Computed values

hexagonal CsV3F9 in P6/mmm, No. 191 by r2SCAN+U -> calculated Eg (insulating spin channel) 7.02 eV